1. tetragonal MgF$_2$ (100)/half-Heusler HoNiSb (110) interface: r2SCAN+rVV10 with HSE06 band edges (remark: 4f levels left out) valence offset (film less substrate) -7.42 eV, conduction offset (film less substrate) 1.80 eV
2. F-43m BP(100) on P63/mmc BaAgP(10-10): r2SCAN+rVV10 with HSE06 band edges valence offset (film less substrate) -0.657 eV, conduction offset (film less substrate) 0.558 eV
3. tetragonal Cu$_2$ZnSnSe$_4$ (001)/tetragonal BiOF (001) interface: r2SCAN+rVV10 with HSE06 band edges valence offset (film less substrate) 3.40 eV, conduction offset (film less substrate) -0.0418 eV
4. Te (10-10)/Cu2ZnGeS4 (110) heterojunction: r2SCAN+rVV10 with HSE06 band edges valence offset (film less substrate) 0.69 eV, conduction offset (film less substrate) -0.56 eV
5. monoclinic Al$_2$O$_3$ (100)/cubic LiBr (110) interface: r2SCAN+rVV10 with HSE06 band edges valence offset (film less substrate) -0.39 eV, conduction offset (film less substrate) 0.11 eV
6. cubic CdSe (100)/zinc-blende AlSb (100) interface, fit 2: HSE06 valence offset (film less substrate) -0.90 eV
7. hexagonal ZnO (0001)B/cubic GaN (111)A interface: r2SCAN+rVV10 with HSE06 band edges valence offset (film less substrate) -0.287 eV, conduction offset (film less substrate) -0.769 eV [experimental value: the interface of GaN with ZnO: valence band offset 0.8 eV (GaN's edge is the higher), conduction band offset 0.7 eV (GaN's edge is the higher, film, sputtered ZnO, XPS)]
8. cubic ZrO$_2$ (111)/InSe (0001) [P$\bar{6}$m2] interface: r2SCAN+rVV10 with HSE06 band edges valence offset (film less substrate) -2.39 eV, conduction offset (film less substrate) 1.50 eV